DFT results

Li2Cd3Cl8 (space group C2/m)
functional: r²SCAN
cell volume: 619.8 Å³
number of atoms in the cell: 26

TiAl3-type Pd₃Tl
functional: r²SCAN
cell volume: 132.2 Å³
number of formula units Z: 2

ZnSiSb₂ (space group Pna2₁, No. 33)
functional: PBEsol
cell volume (Z = 4): 432.4 Å³

Cu₂CoNi (space group I4̄m2, No. 119)
functional: PBEsol
cell volume (Z = 2): 86.78 Å³

MgZn2S3 (space group Cmc21)
functional: r²SCAN+rVV10
cell volume: 489.4 Å³
number of atoms in the cell: 24
volume per atom: 20.39 Å³

AgMnCl₃ (space group R3c, No. 161)
functional: r²SCAN+rVV10
cell volume (hexagonal axes): 648.6 Å³
number of formula units Z: 6
volume per atom: 21.62 Å³

InAlBAs3 (space group Pmn21)
functional: PET-OMAD-S (machine-learned potential)
cell volume: 250.3 Å³
number of formula units Z: 2

TlCuBrCl₂ (space group I4/mcm, No. 140)
functional: r²SCAN+rVV10
cell volume: 478.4 Å³
number of formula units Z: 4

CsCd4Bi3 (space group P4/mmm)
functional: PET-MAD-S 1.6 (machine-learned potential)
cell volume (8 atoms): 272.0 Å³
volume per atom: 34.00 Å³

ScZn₅ (space group F4̄3m, No. 216)
functional: r²SCAN-L
cell volume (24 atoms): 382.6 Å³

YSc3O6 (space group R-3)
functional: r²SCAN+D3(BJ)-ATM
cell volume (hexagonal axes, Z = 3): 391.6 Å³

Mo₃Au (space group Pm3̄n, No. 223)
functional: MACE-MPA-0 (machine-learned potential)
cell volume (Z = 2): 127.8 Å³

AlGa₄N₃O₃ (space group Pmm2, No. 25)
functional: PBEsol
cell volume (11 atoms): 133.1 Å³

ZrWGe4 (space group P2)
functional: PBE
cell volume: 301.3 Å³
number of atoms in the cell: 18
volume per atom: 16.74 Å³

PbCu₁₆Zn₈Si₇Te₁₆S₁₆ (space group P2, No. 3)
functional: r²SCANh
cell volume (Z = 1): 1423 Å³

Mn3TeO6 (space group R-3)
functional: HSE06
cell volume (hexagonal axes, Z = 6): 726.0 Å³